{"compound": "In2Al5", "space_group": "C2/m", "method": "DFT (LDA)", "unit cell volume (Z = 2) [Å³]": 265.3}
{"compound": "NdMnGa4", "space_group": "Cmcm", "method": "DFT-PBE", "unit cell volume (24 atoms) [Å³]": 451.2}